With r2SCAN, we obtain for orthorhombic Ti2Ru3Ge in Cmmm an avg. Bader charge (Ti) of 1.48 e, an avg. Bader charge (Ru) of -1.02 e and an avg. Bader charge (Ge) of 0.11 e.

Calculations on CsZnAuS2 in Cmme with r2SCAN+rVV10 yield an avg. Bader charge (Cs) of 0.83 e, an avg. Bader charge (Zn) of 0.92 e, an avg. Bader charge (Au) of 0.04 e and an avg. Bader charge (S) of -0.89 e.

Calculations on cubic Pt6In2B in Fm-3m with r2SCAN yield an avg. Bader charge (Pt) of -0.45 e, an avg. Bader charge (In) of 1.11 e and an avg. Bader charge (B) of 0.50 e.

Calculations on Ba2MgB6O12 in R-3 with r2SCAN yield an avg. Bader charge (Ba) of 1.68 e, an avg. Bader charge (Mg) of 1.78 e, an avg. Bader charge (B) of 2.41 e and an avg. Bader charge (O) of -1.63 e.

Calculations on monoclinic LaMgNiFeO6 in Pc with r2SCAN+U yield an avg. Bader charge (La) of 2.17 e, an avg. Bader charge (Mg) of 1.77 e, an avg. Bader charge (Ni) of 1.39 e, an avg. Bader charge (Fe) of 1.96 e and an avg. Bader charge (O) of -1.22 e.

With r2SCAN, we obtain for rhombohedral Ni3VSe3S in R3m an avg. Bader charge (Ni) of 0.39 e, an avg. Bader charge (V) of 1.32 e, an avg. Bader charge (Se) of -0.58 e and an avg. Bader charge (S) of -0.76 e.

Calculations on Li2USnSe4 in P2/m with r2SCAN yield an avg. Bader charge (Li) of 0.91 e, an avg. Bader charge (U) of 1.95 e, an avg. Bader charge (Sn) of 0.97 e and an avg. Bader charge (Se) of -1.19 e.

With r2SCAN+U, we obtain for trigonal barium nickel tantalate in P-3m1 an avg. Bader charge (Ba) of 1.59 e, an avg. Bader charge (Ni) of 1.38 e, an avg. Bader charge (Ta) of 2.94 e and an avg. Bader charge (O) of -1.34 e.

With r2SCAN, we obtain for tetragonal Ti3Co2Zn in P4/mmm an avg. Bader charge (Ti) of 1.24 e, an avg. Bader charge (Co) of -1.35 e and an avg. Bader charge (Zn) of -1.03 e.

With r2SCAN+rVV10, we obtain for rhombohedral Cs4Rb3TlI8 in R-3m an avg. Bader charge (Cs) of 0.81 e, an avg. Bader charge (Rb) of 0.82 e, an avg. Bader charge (Tl) of 0.62 e and an avg. Bader charge (I) of -0.79 e.

With r2SCAN+rVV10, we obtain for triclinic C8H8N4O2 in P-1 an avg. Bader charge (C) of 0.43 e, an avg. Bader charge (H) of 0.30 e, an avg. Bader charge (O) of -1.27 e and an avg. Bader charge (N) of -0.82 e.

Calculations on triclinic Li2PbPaBr8 in P-1 with r2SCAN+rVV10 yield an avg. Bader charge (Li) of 0.90 e, an avg. Bader charge (Pb) of 1.22 e, an avg. Bader charge (Pa) of 2.32 e and an avg. Bader charge (Br) of -0.67 e.